Calculated properties

Ba2Pd6AuBi (space group R-3) by r2SCAN -> E_above_hull 78 meV/atom, cohesive energy (E_coh) 3.91 eV atom⁻¹, DOS at the Fermi level 0.26 per eV per atom, band value of the electronic specific heat coefficient 6.0 mJ/(mol K²), calculated density 9.39 g cm⁻³, formation enthalpy with spin-orbit coupling -0.462 eV atom⁻¹
Y₂MgIn (space group Fm3̄m) by r2SCAN -> E_above_hull 0.0 meV/atom, cohesive energy (E_coh) 3.51 eV atom⁻¹, DOS at the Fermi level 0.65 per eV per atom, band value of the electronic specific heat coefficient 6.08 mJ/(mol K²), calculated density 4.95 g cm⁻³